When Ti5Ir4Ga (P4/mmm) is calculated with r²SCAN, the unscreened free-carrier plasma energy ħω_p is 4.89 eV, the minimum unscreened plasma energy over polarizations is 3.05 eV, the lowest plasmon energy is 12.73 eV, the solar absorptance of an opaque sample is 40 %, the visible light transmission (VLT) through a 10 nm film is 25 % and the spectral extent of optical hyperbolicity is 0.00 eV.

We ran r²SCAN on MgPt5Ag2 (I4/mmm) and found that its unscreened free-carrier plasma energy ħω_p is 4.52 eV, its minimum unscreened plasma energy over polarizations is 3.36 eV, its lowest plasmon energy is 23.89 eV, its LSPR quality factor −ε′/ε″ (λ = 633 nm) is 0.48, its solar absorptance of an opaque sample is 31 % and its visible light transmission (VLT) through a 10 nm film is 19 %.

We ran r²SCAN on HfNi4P2 (P42/mnm) and found that its unscreened free-carrier plasma energy ħω_p is 3.43 eV, its minimum unscreened plasma energy over polarizations is 3.32 eV, its LSPR quality factor −ε′/ε″ (λ = 633 nm) is 0.18, its solar absorptance of an opaque sample is 44 %, its visible light transmission (VLT) through a 10 nm film is 37 % and its mean interband ε″ (800–2500 nm) is 40.

We ran r²SCAN on BaZn2 (C2/m) and found that its unscreened free-carrier plasma energy ħω_p is 2.65 eV, its minimum unscreened plasma energy over polarizations is 2.09 eV, its lowest plasmon energy is 9.08 eV, its LSPR quality factor −ε′/ε″ (λ = 633 nm) is 0.42, its solar absorptance of an opaque sample is 42 % and its visible light transmission (VLT) through a 10 nm film is 36 %.

When Ti5WRu6 (Immm) is calculated with r²SCAN, the unscreened free-carrier plasma energy ħω_p is 3.70 eV, the minimum unscreened plasma energy over polarizations is 3.45 eV, the lowest plasmon energy is 10.69 eV, the solar absorptance of an opaque sample is 42 %, the visible light transmission (VLT) through a 10 nm film is 11 % and the spectral extent of optical hyperbolicity is 0.00 eV.

We ran r²SCAN on Ba2Ag4Au3In (P-4m2) and found that its unscreened free-carrier plasma energy ħω_p is 4.07 eV, its minimum unscreened plasma energy over polarizations is 3.95 eV, its lowest plasmon energy is 7.54 eV, its LSPR quality factor −ε′/ε″ (λ = 633 nm) is 1.1, its solar absorptance of an opaque sample is 33 % and its visible light transmission (VLT) through a 10 nm film is 42 %.

We ran r²SCAN on TbRhSi3 (I4mm) and found that its unscreened free-carrier plasma energy ħω_p is 4.44 eV, its minimum unscreened plasma energy over polarizations is 4.03 eV, its lowest plasmon energy is 17.71 eV, its LSPR quality factor −ε′/ε″ (λ = 633 nm) is 0.02, its solar absorptance of an opaque sample is 42 % and its visible light transmission (VLT) through a 10 nm film is 21 %.

When CaNiCu (Cm) is calculated with r²SCAN, the unscreened free-carrier plasma energy ħω_p is 3.61 eV, the minimum unscreened plasma energy over polarizations is 2.95 eV, the lowest plasmon energy is 8.07 eV, the LSPR quality factor −ε′/ε″ (λ = 633 nm) is 0.34, the solar absorptance of an opaque sample is 41 % and the visible light transmission (VLT) through a 10 nm film is 32 %.

When Ca2Mg4Zn3 (C2/m) is calculated with r²SCAN, the unscreened free-carrier plasma energy ħω_p is 4.33 eV, the minimum unscreened plasma energy over polarizations is 2.88 eV, the lowest plasmon energy is 10.94 eV, the LSPR quality factor −ε′/ε″ (λ = 633 nm) is 1.1, the solar absorptance of an opaque sample is 25 % and the visible light transmission (VLT) through a 10 nm film is 24 %.

When Sr2MgZn4Ge3 (P-4m2) is calculated with r²SCAN, the unscreened free-carrier plasma energy ħω_p is 3.52 eV, the minimum unscreened plasma energy over polarizations is 1.53 eV, the lowest plasmon energy is 12.86 eV, the solar absorptance of an opaque sample is 48 %, the visible light transmission (VLT) through a 10 nm film is 21 % and the spectral extent of optical hyperbolicity is 0.52 eV.

When Sr3Ag4Sn2 (C2/m) is calculated with r²SCAN, the unscreened free-carrier plasma energy ħω_p is 3.19 eV, the minimum unscreened plasma energy over polarizations is 2.21 eV, the lowest plasmon energy is 10.64 eV, the LSPR quality factor −ε′/ε″ (λ = 633 nm) is 0.19, the solar absorptance of an opaque sample is 44 % and the visible light transmission (VLT) through a 10 nm film is 32 %.

When Ca2Ni3Ge2 (C2/m) is calculated with r²SCAN, the unscreened free-carrier plasma energy ħω_p is 3.36 eV, the minimum unscreened plasma energy over polarizations is 1.21 eV, the lowest plasmon energy is 14.34 eV, the LSPR quality factor −ε′/ε″ (λ = 633 nm) is 0.14, the solar absorptance of an opaque sample is 46 % and the visible light transmission (VLT) through a 10 nm film is 35 %.

When ZrNb4Ir5 (P4/mmm) is calculated with r²SCAN, the unscreened free-carrier plasma energy ħω_p is 6.92 eV, the minimum unscreened plasma energy over polarizations is 6.37 eV, the lowest plasmon energy is 13.25 eV, the solar absorptance of an opaque sample is 37 %, the visible light transmission (VLT) through a 10 nm film is 14 % and the spectral extent of optical hyperbolicity is 0.00 eV.

We ran r²SCAN on Sr2PdGa4Ge3 (P-4m2) and found that its unscreened free-carrier plasma energy ħω_p is 3.80 eV, its minimum unscreened plasma energy over polarizations is 1.49 eV, its lowest plasmon energy is 13.22 eV, its LSPR quality factor −ε′/ε″ (λ = 633 nm) is 0.08, its solar absorptance of an opaque sample is 39 % and its visible light transmission (VLT) through a 10 nm film is 21 %.

We ran r²SCAN on Y6C3Cl5 (C2/m) and found that its unscreened free-carrier plasma energy ħω_p is 2.13 eV, its minimum unscreened plasma energy over polarizations is 0.63 eV, its lowest plasmon energy is 1.02 eV, its extent of the optically clear region above the plasmon energy is 0.37 eV, its solar absorptance of an opaque sample is 74 % and its visible light transmission (VLT) through a 10 nm film is 63 %.

When Ta2PtSe4S2 (C2/m) is calculated with r2SCAN+rVV10, the unscreened free-carrier plasma energy ħω_p is 2.31 eV, the minimum unscreened plasma energy over polarizations is 0.32 eV, the lowest plasmon energy is 21.24 eV, the solar absorptance of an opaque sample is 65 %, the visible light transmission (VLT) through a 10 nm film is 47 % and the spectral extent of optical hyperbolicity is 0.56 eV.

We ran r²SCAN on CuAgAu2 (I4/mmm) and found that its unscreened free-carrier plasma energy ħω_p is 8.43 eV, its LSPR quality factor −ε′/ε″ (λ = 633 nm) is 2.6, its solar absorptance of an opaque sample is 20 %, its visible light transmission (VLT) through a 10 nm film is 50 %, its spectral extent of optical hyperbolicity is 0.00 eV and its mean interband ε″ (800–2500 nm) is 14.

When Rh2Au3Zn4 (P-3m1) is calculated with r²SCAN, the unscreened free-carrier plasma energy ħω_p is 5.75 eV, the minimum unscreened plasma energy over polarizations is 4.29 eV, the LSPR quality factor −ε′/ε″ (λ = 633 nm) is 0.54, the solar absorptance of an opaque sample is 38 %, the visible light transmission (VLT) through a 10 nm film is 36 % and the spectral extent of optical hyperbolicity is 0.00 eV.

When CaLa4Ga5 (P4/mmm) is calculated with r²SCAN, the unscreened free-carrier plasma energy ħω_p is 3.54 eV, the minimum unscreened plasma energy over polarizations is 3.08 eV, the lowest plasmon energy is 11.32 eV, the LSPR quality factor −ε′/ε″ (λ = 633 nm) is 0.22, the solar absorptance of an opaque sample is 38 % and the visible light transmission (VLT) through a 10 nm film is 19 %.

We ran r2SCAN+rVV10 on La6Ge2PS3 (C2/m) and found that its unscreened free-carrier plasma energy ħω_p is 2.74 eV, its minimum unscreened plasma energy over polarizations is 2.61 eV, its lowest plasmon energy is 11.76 eV, its solar absorptance of an opaque sample is 66 %, its visible light transmission (VLT) through a 10 nm film is 53 % and its spectral extent of optical hyperbolicity is 0.00 eV.

When Sr2Ag3GaSn4 (P-4m2) is calculated with r²SCAN, the unscreened free-carrier plasma energy ħω_p is 4.55 eV, the minimum unscreened plasma energy over polarizations is 1.77 eV, the lowest plasmon energy is 11.89 eV, the solar absorptance of an opaque sample is 42 %, the visible light transmission (VLT) through a 10 nm film is 25 % and the spectral extent of optical hyperbolicity is 0.00 eV.

When Hf4N3 (I4/mmm) is calculated with r²SCAN, the unscreened free-carrier plasma energy ħω_p is 4.51 eV, the minimum unscreened plasma energy over polarizations is 4.34 eV, the LSPR quality factor −ε′/ε″ (λ = 633 nm) is 0.45, the solar absorptance of an opaque sample is 40 %, the visible light transmission (VLT) through a 10 nm film is 35 % and the mean interband ε″ (800–2500 nm) is 35.

We ran r²SCAN on Mg3Hf2 (R-3m) and found that its unscreened free-carrier plasma energy ħω_p is 3.78 eV, its minimum unscreened plasma energy over polarizations is 3.23 eV, its lowest plasmon energy is 13.65 eV, its LSPR quality factor −ε′/ε″ (λ = 633 nm) is 0.62, its solar absorptance of an opaque sample is 28 % and its visible light transmission (VLT) through a 10 nm film is 19 %.

We ran r²SCAN on Zr3Al2 (P42/mnm) and found that its unscreened free-carrier plasma energy ħω_p is 2.71 eV, its minimum unscreened plasma energy over polarizations is 2.13 eV, its lowest plasmon energy is 16.23 eV, its solar absorptance of an opaque sample is 46 %, its visible light transmission (VLT) through a 10 nm film is 32 % and its spectral extent of optical hyperbolicity is 0.00 eV.

When Ca2MgIr3Ga4 (P-4m2) is calculated with r²SCAN, the unscreened free-carrier plasma energy ħω_p is 3.94 eV, the minimum unscreened plasma energy over polarizations is 2.90 eV, the lowest plasmon energy is 14.51 eV, the LSPR quality factor −ε′/ε″ (λ = 633 nm) is 0.52, the solar absorptance of an opaque sample is 34 % and the visible light transmission (VLT) through a 10 nm film is 27 %.

We ran r²SCAN on CaLaGa2 (P4/mmm) and found that its unscreened free-carrier plasma energy ħω_p is 4.48 eV, its minimum unscreened plasma energy over polarizations is 4.41 eV, its lowest plasmon energy is 11.27 eV, its LSPR quality factor −ε′/ε″ (λ = 633 nm) is 0.27, its solar absorptance of an opaque sample is 38 % and its visible light transmission (VLT) through a 10 nm film is 20 %.

We ran r²SCAN on Ba2Au5Si2 (P4/mmm) and found that its unscreened free-carrier plasma energy ħω_p is 3.84 eV, its minimum unscreened plasma energy over polarizations is 2.57 eV, its lowest plasmon energy is 10.83 eV, its LSPR quality factor −ε′/ε″ (λ = 633 nm) is 0.22 and its solar absorptance of an opaque sample is 50 %.

We ran r²SCAN on Nb12MoIn3 (Pmmm) and found that its unscreened free-carrier plasma energy ħω_p is 2.88 eV, its minimum unscreened plasma energy over polarizations is 2.73 eV, its lowest plasmon energy is 19.65 eV, its LSPR quality factor −ε′/ε″ (λ = 633 nm) is 0.23, its solar absorptance of an opaque sample is 34 % and its visible light transmission (VLT) through a 10 nm film is 18 %.

When Rh5Ga2Si (Pbam) is calculated with r²SCAN, the unscreened free-carrier plasma energy ħω_p is 2.80 eV, the minimum unscreened plasma energy over polarizations is 2.21 eV, the lowest plasmon energy is 20.24 eV, the solar absorptance of an opaque sample is 39 %, the visible light transmission (VLT) through a 10 nm film is 16 % and the spectral extent of optical hyperbolicity is 0.00 eV.

When LiCaGe2 (Pnma) is calculated with r²SCAN, the unscreened free-carrier plasma energy ħω_p is 2.78 eV, the minimum unscreened plasma energy over polarizations is 2.06 eV, the lowest plasmon energy is 13.71 eV, the solar absorptance of an opaque sample is 60 %, the visible light transmission (VLT) through a 10 nm film is 38 % and the spectral extent of optical hyperbolicity is 0.00 eV.

When Ba2Pt4AgZn3 (P-4m2) is calculated with r²SCAN, the unscreened free-carrier plasma energy ħω_p is 3.60 eV, the minimum unscreened plasma energy over polarizations is 2.76 eV, the lowest plasmon energy is 20.28 eV, the LSPR quality factor −ε′/ε″ (λ = 633 nm) is 0.07, the solar absorptance of an opaque sample is 43 % and the visible light transmission (VLT) through a 10 nm film is 32 %.

We ran r²SCAN on Zr4Pd3Pt (Pm) and found that its unscreened free-carrier plasma energy ħω_p is 2.91 eV, its minimum unscreened plasma energy over polarizations is 2.63 eV, its lowest plasmon energy is 14.28 eV, its LSPR quality factor −ε′/ε″ (λ = 633 nm) is 0.06, its solar absorptance of an opaque sample is 44 % and its visible light transmission (VLT) through a 10 nm film is 27 %.